First-principles data

Calculations on LiNpS4Sb in Imma, No. 74 with r²SCAN+rVV10 yield an E_hull of 44 meV atom⁻¹, an atomization energy per atom of 4.29 eV/atom, a density of 4.72 g cm⁻³ and a formation energy E_f calculated with spin–orbit coupling (SOC) of -1.194 eV/atom.
With r2SCAN meta-GGA, we obtain for MoNb2C in Cmcm (on the lattice of MoCr2C) a calculated band gap E_g of 0.00 eV.